Calculated properties

Q: What does PET-OMat-S (machine-learned potential) give for Pb3CdSeTe3 (Amm2)?
A: The volume of the conventional unit cell (16 atoms) is 554.2 Å³.